Computed values

formula & space group & theory & volume [Å³/atom] \\
\hline
P$_4$O$_6$S & P2$_1$/c, No. 14 & r2SCAN+rVV10 & 15.9 \\